## O₆RhSr₂Zn (Fm3̄m, No. 225)
DFT (r2SCAN) results
average electron effective mass: 1.40 m_e